monoclinic Sr₅SnSe₆ (#12) by r2SCAN+rVV10 -> electron effective mass m* 0.41 m_0